## Sr6Si2SO (space group C2/m, No. 12)
DFT (PBEsol) results
unit cell volume: 575.2 Å³
number of atoms in the cell: 20
volume per atom: 28.76 Å³